DFT results

formula  space group  method  absorption cross section per unit volume of a small sphere in water from 400 to 700 nm [μm²/μm³]  absorption cross section per unit volume of a small sphere in water from 700 to 1350 nm [μm²/μm³]
intermetallic Sc<sub>2</sub>AgZn  Fm-3m  r2SCAN  22  11